Q: What does PET-OMat-S (machine-learned potential) give for hexagonal AuBi (space group P6_3/mmc)?
A: The volume of the unit cell is 105.1 Å³, the number of formula units Z is 2 and the volume per atom is 26.27 Å³.

Task: estimate the r²SCAN result for CaAgAs (space group P-6m2).
Answer: volume of the unit cell 69.14 Å³ and number of atoms in the cell 3

Q: What does r²SCAN give for RaCuCmO2(BO3) (space group P4bm)?
A: The volume of the unit cell (18 atoms) is 234.9 Å³.

Task: estimate the r²SCAN result for tetragonal Cu2FeSnS4 (copper iron tin sulphide) (space group I-42m).
Answer: volume of the unit cell 315.4 Å³ and number of atoms in the cell 16

Q: What does PBEsol give for Ba2BiTaO6 (space group R-3)?
A: The volume of the unit cell (hexagonal axes) is 476.6 Å³ and the number of formula units Z is 3.

Task: estimate the optB88-vdW result for cubic barium zirconium oxide.
Answer: volume of the unit cell (5 atoms) 75.34 Å³

Q: What does MACE-MPA-0 (machine-learned potential) give for monoclinic TiCu3O4 (space group P2/m)?
A: The volume of the unit cell (Z = 1) is 96.19 Å³.

Q: What does PBE give for NiPd3 (space group I4/mmm)?
A: The volume of the unit cell (Z = 2) is 115.0 Å³.

Q: What does EAM (force field) give for tetragonal Fe2Co2Ni (space group I4mm)?
A: The volume of the unit cell is 112.8 Å³ and the number of formula units Z is 2.

Q: What does r²SCAN give for monoclinic CsCu2Sc3Se6 (space group C2/m)?
A: The volume of the unit cell is 585.1 Å³ and the number of formula units Z is 2.

Q: What does PET-OMat-S (machine-learned potential) give for trigonal CaZrMoO6 (space group P312)?
A: The volume of the unit cell is 124.2 Å³ and the number of atoms in the cell is 9.

Task: estimate the r²SCAN+D3(BJ) result for rhombohedral Na2SiSO6 (space group R3).
Answer: volume of the unit cell (hexagonal axes, 30 atoms) 287.8 Å³

Q: What does HSE06 give for trigonal CsHgGaF6 (space group P312)?
A: The volume of the unit cell is 181.7 Å³ and the number of atoms in the cell is 9.

Task: estimate the PBEsol result for tetragonal MgZn2Te3 (space group I-4m2).
Answer: volume of the unit cell 356.6 Å³ and number of atoms in the cell 12

Task: estimate the r²SCAN+rVV10 result for tetragonal Ta3Bi (space group P4/nmm).
Answer: volume of the unit cell 169.4 Å³, number of atoms in the cell 8 and volume per atom 21.18 Å³

Q: What does PBEsol give for trigonal AgInSe2 (AISe) (space group P3m1)?
A: The volume of the unit cell is 110.2 Å³ and the number of atoms in the cell is 4.